Simulation summary

Sr2Ca3Sb4 (space group P2_1/c) was studied in r2SCAN+rVV10, where its theoretical Eg equals 0.29 eV.
A chlorine interstitial (Cl(i)) in a-Sr20Ti20O60 (mean across sites) was studied in HSE06 (remark: this method missed its lab check; a learned potential made the glass; only 1 of 6 sites gave a value), where its vertical level position in the gap measured from EV, charge change -1 to 0 equals 0.08 eV and its vertical transition level (-1 → 0), depth below the conduction band minimum equals 4.92 eV.
ScPd5Pt6 (space group Immm) was studied in r2SCAN, where its imaginary part of the dielectric constant due to interband transitions at 3 eV equals 13 and its imaginary part of the dielectric constant due to interband transitions at 5 eV equals 6.1.
Within r2SCAN, RbSrInO3 (space group Cmcm) is found to have a me* (DOS) of 0.39 m0, an effective DOS Nc (T = 300 K) of 6.1e+18 per cm³, a CB1–CB2 separation of 2.87 eV, a hole eff. mass of 2.7 m0, a mh* (DOS) of 6.5 m0 and a VB effective density of states at room temperature of 4.2e+20 per cm³.